When rhombohedral V₃Mo₃Sn₂ (R3̄) (superlattice period 2 + 2) is calculated with r²SCAN, the formation energy is -0.1 eV per atom.
When orthorhombic Ti₃W₂MoB₄ (Amm2) (spin-orbit: if heavy) is calculated with Ziman's formula (on r²SCAN's electron-phonon coupling, with PBEsol's spin-orbit correction), the rise of the phonon-limited resistivity with temperature at 300 K is 0.454 % per K.
We ran r²SCAN+rVV10 on Ag2MgTe2 (P-3m1) and found that its volume is 25 Å³ per atom.
We ran r²SCAN on monoclinic KLu(CO₃)₂ (C2/c) and found that its energy above hull is 0.0 meV/atom, its cohesive energy is 6.04 eV/atom and its density is 4.41 g/cm³.
When monoclinic W₂Nb₂S₄Te₃Se (Pm) is calculated with rVV10, the density of states within about 0.4 eV of the Fermi level is 0.453 states/eV per atom, the shear modulus (Hill average) is 25.44 GPa, the Young's modulus (Hill average) is 64.50 GPa, the highest zone-centre vibration of the computed cell is 362.1 cm⁻¹ and the Poisson's ratio (Hill average) is 0.268.
When tetragonal MgSnZn₂Te₄ (I4̄) is calculated with HSE, the formation energy is -0.5 eV per atom.
When cubic Ba₂NiSbO₆ (Fm3̄m) is calculated with r²SCAN, the lowest optical phonon at the zone centre (negative if imaginary) is 135.4 cm⁻¹.
We ran r²SCAN on trigonal LaCuZnP₂ (P3m1) and found that its formation energy is -0.9 eV per atom.
We ran r²SCAN shifted to the HSE06 gap on monoclinic Cu₂Ga₂TeSe₃ (C2) and found that its theoretical onset above band gap is 0.08 eV, its onset of direct absorption at 10 per μm is 2.37 eV, its direct absorption at 589 nm is 6.3 per μm and its efficiency of an ideal solar cell 0.5 μm thick by direct absorption is 30.8 %.
When CaCu5In2 (Immm) is calculated with r²SCAN, the states at the Fermi level per eV per atom of its element (Ca 3d) is 0.36, the states at the Fermi level per eV per atom of its element (Cu 3d) is 0.083, the states at the Fermi level per eV per atom of its element (In 5s) is 0.084 and the states at the Fermi level per eV per atom of its element (In 5p) is 0.50.
We ran MS2 on trigonal Na₂TeF₆ (P3̄1m) (P3̄1m ordered phase, 33% dissimilar pairs) and found that its volume is 12 Å³ per atom.
We ran r²SCAN+rVV10 on a film of tetragonal InGaSb₂(100) [zincblende (110)] on orthorhombic Bi₂SiO₅(110) and found that its work of separation is 0.53 J/m², its shortest distance across is 2.09 Å and its interface dipole is 1.56 eV.
When orthorhombic HgZn₂SeTe₂ (Imm2) (uniaxial strain ∥ [010]: +0.5%) is calculated with Stillinger-Weber (force field), the lowest optical phonon at the zone centre (negative if imaginary) is 54.69 cm⁻¹.
We ran r²SCAN with HSE06 band edges on a manganese atom occupying a zinc lattice site in orthorhombic ZnInAlO₄ (Cmcm) (under the most favorable growth conditions for the defect) (remark: further charges may be stable) and found that its formation energy with Fermi level at valence band top (charge +3) is -1.89 eV, its formation energy with Fermi level at valence band top (charge +2) is -2.05 eV and its formation energy with Fermi level at valence band top (charge +1) is -1.55 eV.
We ran r²SCAN on monoclinic Sc₃Cu₂Ge₄ (C2/m) and found that its elastic constant (C44) is 54.0 GPa, its elastic constant (C55) is 46.5 GPa, its elastic constant (C66) is 79.6 GPa, its elastic constant (C15) is -7.4 GPa, its elastic constant (C25) is 11.8 GPa and its elastic constant (C35) is -16.8 GPa.
When a vacant oxygen site in rhombohedral ordered Ga₀.₂₅Al₁.₇₅O₃ (R3̄) (18f site at (0.0, 0.16, 0.25), most favorable growth conditions for the defect) is calculated with r²SCAN with HSE06 band edges (remark: further charges may be stable), the formation energy with Fermi level at valence band top (charge +2) is -3.73 eV, the formation energy with Fermi level at valence band top (charge +1) is -0.29 eV, the formation energy with Fermi level at valence band top (charge 0) is 3.71 eV, the formation energy with Fermi level at valence band top (charge -1) is 10.90 eV and the formation energy with Fermi level at valence band top (charge -2) is 18.18 eV.
We ran r²SCAN+SOC on negative charge carriers (e⁻) in triclinic Na₂B₂O₄(OH)₄·6H₂O (P1̄) and found that its Seebeck coefficient at 900 K (doping 1e+18 per cm³) is -730 μV/K, its Seebeck coefficient at 900 K (doping 1e+19 per cm³) is -531 μV/K, its Seebeck coefficient at 900 K (doping 1e+20 per cm³) is -333 μV/K and its Seebeck coefficient at 900 K (doping 1e+21 per cm³) is -137 μV/K.
When a film of cubic MgAu(110) on monoclinic Co₂Al₉(001), lattice match 2 is calculated with r²SCAN+rVV10, the work of separation is 2.01 J/m², the shortest distance across is 2.51 Å and the contact potential is 0.0923 eV.
We ran r²SCAN on tetragonal Rb₂HgGeO₄ (I4̄) and found that its electron density of states mass is 0.43 m_e, its effective density of conduction states at 300 K is 7.1e+18 per cm³, its distance to the next conduction band is 4.09 eV, its hole mass is 9.1 m_e, its hole density of states mass is 18 m_e and its effective density of valence states at 300 K is 1.9e+21 per cm³.
We ran r²SCAN+rVV10 on triclinic C₂₈H₂₄N₂O₄S₄ (P1̄) and found that its nearest neighbours (C–H) is 1.08 Å, its nearest neighbours (C–O) is 1.21 Å, its nearest neighbours (C–C) is 1.37 Å, its nearest neighbours (C–N) is 1.40 Å and its nearest neighbours (C–S) is 1.70 Å.
We ran r²SCAN+rVV10 on Tl2SbBr5 (C2) and found that its energy above hull is 78 meV/atom, its cohesive energy is 2.62 eV/atom, its density is 4.93 g/cm³ and its formation energy with spin-orbit coupling is -0.706 eV/atom.
When the (100) surface of CaSnO2S (P4mm) (ending in SnOS over CaO, from the bulk band edges) is calculated with HSE, the surface ionization energy is 7.2 eV.
We ran GGA-PBEsol on Li4In3Ga (P4/mmm) and found that its lowest optical phonon at the zone centre (negative if imaginary) is 50.53 cm⁻¹.
When Rb2NaRhF6 (Fm-3m) (at 300 K) is calculated with r²SCAN, the frequency below which heat is carried (50%) is 51 cm-1 and the frequency below which heat is carried (90%) is 104 cm-1.
We ran r²SCAN on monoclinic Ba₄LaRu₃O₁₂ (C2/m) and found that its rms displacement along one axis at 298 K (Ba) is 0.104 Å, its rms displacement along one axis at 298 K (La) is 0.073 Å, its rms displacement along one axis at 298 K (Ru) is 0.069 Å and its rms displacement along one axis at 298 K (O) is 0.111 Å.
We ran r²SCAN on tetragonal Y₂ScMg₃ (P4/mmm) and found that its states at the Fermi level per eV per atom of its element (Y 4d) is 1.36 and its states at the Fermi level per eV per atom of its element (Sc 3d) is 1.46.
When cubic K₂LiGaF₆ (Fm3̄m) is calculated with r²SCANh, the theoretical smallest direct gap is 8.637 eV.
When trigonal Au₂ZnGa₂ (P3̄m1) is calculated with r²SCAN, the density is 11.15 g/cm³, the mean distance to the nearest neighbour is 2.582 Å, the lattice constant a is 4.414 Å, the lattice constant c is 5.286 Å and the mean distance from the Au site to its 11 nearest neighbours is 2.824 Å.
When monoclinic BaCuBSe₃ (C2/m) is calculated with HSE, the theoretical least direct gap is 1.60 eV and the theoretical band gap with spin-orbit coupling is 1.59 eV.
When monoclinic MgBeS₂ (Cm) is calculated with r²SCAN, the volume is 18 Å³ per atom.
We ran r²SCAN on rhombohedral Cs₂Mg(SeO₃)₂ (R3̄m) and found that its hole mass (in the ab plane) is 10 m_e and its hole mass (along c) is 6.5 m_e.
When trigonal ThCu₂P₂ (P3̄m1) (absolute temperature 600 K) is calculated with r²SCAN, the lattice thermal conductivity within one 100 nm grain (a) is 3.2 W/(m K), the lattice thermal conductivity within one 100 nm grain (b) is 3.2 W/(m K) and the lattice thermal conductivity within one 100 nm grain (c) is 1.7 W/(m K).